Within DFT-HSE06, orthorhombic CsRb₂KI₄ in Cmmm is found to have a theoretical bandgap of 4.79 eV.
rhombohedral CaPb₃Br₈ in R3̄m was studied in DFT-HSE06, where its theoretical bandgap equals 3.43 eV.